Calculated properties

| Formula | Symmetry | Case | Method | Result |
|---|---|---|---|---|
| stannite SnBeCu$_{2}$S$_{4}$ | - | T = 600 K | DFT-r2SCAN | phononic part of the thermal conductivity 3.2 W m-1 K-1; isotopically pure lattice thermal conductivity 3.2 W m-1 K-1; lattice thermal conductivity κ$_{L}$ for 100 nm grains 1.9 W m-1 K-1; lattice component of thermal diffusivity 1.5 mm²/s; constant-volume heat capacity 2.18 MJ/(m³ K); heat-capacity-weighted mean anharmonic linewidth relative to frequency (%) 5.4 |
| TlK$_{2}$Br$_{3}$ (001) | Immm, #71 | 7.0 Å slab | DFT-r2SCAN | calculated electronic band gap 3.78 eV |
| Mn$_{6}$WTi$_{5}$ | Cmmm, #65 | - | r²SCAN + SOC | magnetocrystalline anisotropy constant 0.13 MJ/m³; E$_{MAE}$ 0.021 meV per magnetic atom; μ₀H_a 1.5 T; magnetic hardness parameter κ 1.86; theoretical maximum energy product 9 kJ/m³; spin magnetisation 0.22 T |
| AlRh$_{9}$V$_{2}$ | P4/mmm, #123 | - | DFT-r2SCAN | spectral width of the hyperbolic regime 0.00 eV; average imaginary part of the interband relative permittivity (800–2500 nm) 69 |
| ordered Hf$_{0.5}$Ti$_{0.5}$VGe | Cmcm, #63 | - | DFT-r2SCAN | E$_{f}$ -0.65 eV/atom |
| PaAcSr$_{2}$Sb$_{4}$ | P2/m, #10 | - | r²SCAN+rVV10 | energy above the hull (EAH) 33 meV atom⁻¹; E$_{coh}$ 4.36 eV/atom; D$_{calc}$ 6.53 g cm⁻³; formation energy with SOC -1.157 eV/atom |
| ordered W$_{0.25}$Mo$_{0.75}$TeSe | P3m1, #156 | - | r²SCAN shifted to the HSE06 gap + SOC | calculated blueshift of the absorption onset from the bandgap 0.89 eV; direct absorption edge (α = 10 μm⁻¹) 1.65 eV; absorption coefficient at 589 nm from direct transitions 24 per μm; ideal solar cell efficiency η (thickness L = 0.5 μm, direct absorption) 5.3 % |
| InPt$_{3}$Mg$_{3}$ | R$\bar{3}$m, #166 | - | DFT-r2SCAN | unscreened intraband plasma energy 5.42 eV; lowest plasmon energy 12.50 eV; −ε$_{1}$/ε$_{2}$ at 633 nm 0.66; solar absorptance of an opaque sample 31 %; T$_{lum}$ (film thickness 10 nm) 33 %; spectral width of the hyperbolic regime 0.00 eV |
| CaSr$_{2}$Te$_{3}$ | P$\bar{3}$m1, #164 | electrons in the conduction band | r²SCAN + SOC | thermopower S with 1e+18 carriers/cm³ at 600 K -574 μV K⁻¹; thermopower S with 1e+19 carriers/cm³ at 600 K -377 μV K⁻¹; thermopower S with 1e+20 carriers/cm³ at 600 K -189 μV K⁻¹; thermopower S with 1e+21 carriers/cm³ at 600 K -57 μV K⁻¹ |
| AlGaInSb$_{3}$ | Imm2, #44 | C substitutional on Sb, Wyckoff site 2b, x = 0, y = 0.5, z = 0.59, growth conditions minimizing the defect formation energy | r²SCAN+rVV10 with HSE06 band edges | defect formation enthalpy with the Fermi energy at midgap 2.29 eV |
| LaYSbBi | R3m | +2% uniaxial strain along [11-20] | DFT-HSE06 | calculated electronic band gap 0.00 eV |
| ordered Pt$_{3}$Si$_{0.5}$Ge$_{1.5}$ | C2/m, #12 | ε = +1.6% along [100], all other strain components zero | PET-OMAD-S (machine-learned potential) | total energy per atom referenced to zero strain 3.137 meV atom⁻¹; stress along the uniaxial loading direction (positive for tension) 3.993 GPa |